{"compound": "amorphous hafnium scandium oxide (Hf0.78Sc0.22O1.89)", "method": "r2SCAN+rVV10", "remark": "a learned potential made the glass", "mean Born charge (Hf) [e]": 4.96, "mean Born charge (O) [e]": -2.49, "mean Born charge (Sc) [e]": 3.82}
{"compound": "amorphous HZO (Zr:Hf = 64:36)", "method": "r2SCAN+rVV10", "remark": "a learned potential made the glass", "mean Born charge (Hf) [e]": 5.07, "mean Born charge (O) [e]": -2.55, "mean Born charge (Zr) [e]": 5.13}
{"compound": "amorphous La67Mg23Hf10 oxide", "method": "r2SCAN+rVV10", "remark": "a learned potential made the glass", "mean Born charge (Hf) [e]": 4.76, "mean Born charge (La) [e]": 4.05, "mean Born charge (Mg) [e]": 1.99, "mean Born charge (O) [e]": -2.55}
{"compound": "amorphous IGTO (In:Sn:Ga = 53:34:13)", "method": "r2SCAN+rVV10", "remark": "a learned potential made the glass", "mean Born charge (Ga) [e]": 2.98, "mean Born charge (In) [e]": 3.31, "mean Born charge (O) [e]": -2.10, "mean Born charge (Sn) [e]": 4.03}
{"compound": "amorphous Ge34As10Se30Te26", "method": "r2SCAN+rVV10", "remark": "a learned potential made the glass", "mean Born charge (As) [e]": 0.56, "mean Born charge (Ge) [e]": 2.12, "mean Born charge (Se) [e]": -1.70, "mean Born charge (Te) [e]": -1.01}
{"compound": "amorphous Bi28Ti7Te65 oxide", "method": "r2SCAN+rVV10", "remark": "a learned potential made the glass", "mean Born charge (Bi) [e]": 4.37, "mean Born charge (O) [e]": -2.28, "mean Born charge (Te) [e]": 4.08, "mean Born charge (Ti) [e]": 5.08}
{"compound": "amorphous SiC0.545N0.727 (density 2.489 g/cm³)", "method": "r2SCAN+rVV10", "remark": "a learned potential made the glass", "mean Born charge (C) [e]": -1.76, "mean Born charge (N) [e]": -2.61, "mean Born charge (Si) [e]": 2.86}
{"compound": "amorphous hafnium aluminum zirconium barium oxide (Hf0.6Al0.16Zr0.16Ba0.08O1.84)", "method": "r2SCAN+rVV10", "remark": "a learned potential made the glass", "mean Born charge (Al) [e]": 2.98, "mean Born charge (Ba) [e]": 2.87, "mean Born charge (Hf) [e]": 4.85, "mean Born charge (O) [e]": -2.39, "mean Born charge (Zr) [e]": 4.96}